Compound; Space group; Method; Density by the RPA [g/cm³]; measured
forsterite (Mg2SiO4); Pnma; derived from the RPA on the volume (on r2SCAN's orbitals); 3.235; density 3.2 g/cm³ (theoretical density)